Simulation summary

Task: estimate the r2SCAN+rVV10 result for Ba$_{2}$Ag$_{3}$ZnBi$_{4}$ (P$\bar{4}$m2).
Answer: volume of the conventional unit cell 287.0 Å³ and number of atoms in the cell 10

Task: estimate the MACE-MPA-0 (machine-learned potential) result for BaAl$_{2}$O$_{4}$ (Ama2).
Answer: volume of the conventional unit cell 432.7 Å³ and number of atoms in the cell 28